DFT results

tetragonal Al$_4$NiRh$_3$ (space group P4/mmm) was studied in HSE06, where its cell volume equals 102.1 Å³ and its number of formula units Z equals 1.